[r²SCAN+D4, harmonic] AsSeS in #14: first phonon band gap edge ratio from r2SCAN (upper/lower, 1 when there is no gap) = 1.21, r2SCAN zero-point vibrational energy = 32.2 meV atom⁻¹, vibrational contribution to the entropy at 298 K using the r²SCAN functional = 108.6 J/(mol K)
[r2SCAN] Zr4N5 in C2/m: distance to the convex hull = 0.0 meV atom⁻¹, energy of cohesion = 7.03 eV per atom, N(EF) = 0.22 per eV per atom, unenhanced Sommerfeld coefficient γ = 4.68 mJ/(mol K²), crystal density = 6.07 g/cc
[r2SCAN] Fe₄Rh₅Pd₂ in #12: distance to the convex hull = 85 meV atom⁻¹, energy of cohesion = 5.01 eV per atom, N(EF) = 0.61 per eV per atom, unenhanced Sommerfeld coefficient γ = 15.8 mJ/(mol K²), crystal density = 10.39 g/cc
[r2SCAN] Sc₅VN₆ in #12: distance to the convex hull = 36 meV atom⁻¹, energy of cohesion = 6.47 eV per atom, N(EF) = 0.19 per eV per atom, unenhanced Sommerfeld coefficient γ = 5.4 mJ/(mol K²), crystal density = 4.56 g/cc
[PBEsol+DMFT] CrIr₂ in #63: linear specific heat coefficient γ = 5.847 mJ/(mol K²)
[r2SCAN] Sc₃Zr₂Ni₂ in #12: distance to the convex hull = 50 meV atom⁻¹, energy of cohesion = 4.94 eV per atom, N(EF) = 0.85 per eV per atom, unenhanced Sommerfeld coefficient γ = 14.00 mJ/(mol K²), crystal density = 5.25 g/cc
[r2SCAN] Y₃NiIn₃Ge₂ in #189: distance to the convex hull = 31 meV atom⁻¹, energy of cohesion = 4.26 eV per atom, N(EF) = 0.49 per eV per atom, unenhanced Sommerfeld coefficient γ = 10.35 mJ/(mol K²), crystal density = 6.96 g/cc
[harmonic phonons (r²SCAN+U, with PBEsol+U's Born charges)] Cu₃O₄ in #83: ω_upper/ω_lower of the lowest-lying phonon gap (r2SCAN+U, 1 if none) = 1, zero-point energy (r2SCAN+U) = 71.0 meV atom⁻¹, S_vib (298 K, r2SCAN+U) = 129.5 J/(mol K), vibrational heat capacity Cv at 298 K from r2SCAN+U harmonic phonons = 128.8 J/(mol K)
[r2SCAN] ScTiCu₄ZnGa in #123: distance to the convex hull = 22 meV atom⁻¹, energy of cohesion = 3.86 eV per atom, N(EF) = 0.34 per eV per atom, unenhanced Sommerfeld coefficient γ = 6.48 mJ/(mol K²), crystal density = 7.27 g/cc
[r2SCAN] LaCuMgSe₃ in #11: vibrational entropy at 50 K = 27.0 J/(mol K), vibrational entropy at 100 K = 84.0 J/(mol K), vibrational entropy at 200 K = 170.4 J/(mol K), vibrational entropy at 298 K = 226.8 J/(mol K), vibrational entropy at 600 K = 328.8 J/(mol K), vibrational entropy at 1000 K = 405.0 J/(mol K)
[r2SCAN] Y₄HfCo₅ in #123: distance to the convex hull = 30 meV atom⁻¹, energy of cohesion = 4.79 eV per atom, N(EF) = 0.41 per eV per atom, unenhanced Sommerfeld coefficient γ = 9.8 mJ/(mol K²), crystal density = 7.41 g/cc, energy of formation including the spin-orbit interaction = -0.149 eV per atom
[r2SCAN] AgMgGaF₆ in #163: Cv (T = 50 K) = 43.2 J/(mol K), Cv (T = 100 K) = 90.9 J/(mol K), Cv (T = 200 K) = 157.5 J/(mol K), Cv (T = 298 K) = 187.2 J/(mol K), Cv (T = 600 K) = 214.2 J/(mol K), Cv (T = 1000 K) = 220.5 J/(mol K)
[r2SCAN] NbCuSn in #62: distance to the convex hull = 60 meV atom⁻¹, energy of cohesion = 4.58 eV per atom, N(EF) = 0.11 per eV per atom, unenhanced Sommerfeld coefficient γ = 0.78 mJ/(mol K²), crystal density = 8.91 g/cc, energy of formation including the spin-orbit interaction = -0.052 eV per atom
[PET-OMAD-S (machine-learned potential)] Pt₂CuAl in #139: min. optical phonon freq. at Γ (imag. as negative) = 94.81 cm⁻¹, orientation-averaged linear thermal expansion coefficient αL(300 K) = 10.65 ppm/°C, Gruneisen gamma at 300 K = 2.252, CP(T = 300 K) = 95.64 J/(mol K), absolute entropy at 298.15 K = 135.92 J/(mol K)
[r²SCAN+rVV10] CuScGeTe₃ in #63: distance to the convex hull = 118 meV atom⁻¹, energy of cohesion = 3.86 eV per atom, N(EF) = 0.12 per eV per atom, unenhanced Sommerfeld coefficient γ = 1.68 mJ/(mol K²), crystal density = 5.99 g/cc, energy of formation including the spin-orbit interaction = -0.532 eV per atom
[r²SCAN+rVV10] CuHgInTe₃ in #8: Cv (T = 50 K) = 76.8 J/(mol K), Cv (T = 100 K) = 120.6 J/(mol K), Cv (T = 200 K) = 141.0 J/(mol K), Cv (T = 298 K) = 145.8 J/(mol K), Cv (T = 600 K) = 148.8 J/(mol K), Cv (T = 1000 K) = 149.4 J/(mol K)
[r2SCAN] Sr₆CaH₁₂ in #148: distance to the convex hull = 60 meV atom⁻¹, energy of cohesion = 2.72 eV per atom, N(EF) = 0.22 per eV per atom, unenhanced Sommerfeld coefficient γ = 9.9 mJ/(mol K²), crystal density = 2.81 g/cc
[r2SCAN] Ti₆Os₇Al₁₆ in #225: distance to the convex hull = 92 meV atom⁻¹, energy of cohesion = 5.43 eV per atom, N(EF) = 0.55 per eV per atom, unenhanced Sommerfeld coefficient γ = 37.4 mJ/(mol K²), crystal density = 7.65 g/cc, energy of formation including the spin-orbit interaction = -0.514 eV per atom
[PBEsol+DMFT] Co₈Ag in #139: linear specific heat coefficient γ = 156.87 mJ/(mol K²)
[PBEsol+DMFT] ScRu₂As₂ in #69: linear specific heat coefficient γ = 5.855 mJ/(mol K²)
[r²SCAN+U] CoVO₄ in #12: vibrational entropy at 50 K = 2.4 J/(mol K), vibrational entropy at 100 K = 13.2 J/(mol K), vibrational entropy at 200 K = 48.0 J/(mol K), vibrational entropy at 298 K = 83.4 J/(mol K), vibrational entropy at 600 K = 167.4 J/(mol K), vibrational entropy at 1000 K = 238.2 J/(mol K)
[r2SCAN] MoPt₂Si₃ in #26: distance to the convex hull = 0.0 meV atom⁻¹, energy of cohesion = 5.81 eV per atom, N(EF) = 0.18 per eV per atom, unenhanced Sommerfeld coefficient γ = 2.58 mJ/(mol K²), crystal density = 10.73 g/cc, energy of formation including the spin-orbit interaction = -0.629 eV per atom
[r2SCAN] Zr₂PdZn₁₆ in #160: distance to the convex hull = 8 meV atom⁻¹, energy of cohesion = 2.30 eV per atom, N(EF) = 0.29 per eV per atom, unenhanced Sommerfeld coefficient γ = 12.9 mJ/(mol K²), crystal density = 7.94 g/cc
[r2SCAN] Ca₂Ga in #62: distance to the convex hull = 21 meV atom⁻¹, energy of cohesion = 2.72 eV per atom, N(EF) = 0.75 per eV per atom, unenhanced Sommerfeld coefficient γ = 5.28 mJ/(mol K²), crystal density = 2.85 g/cc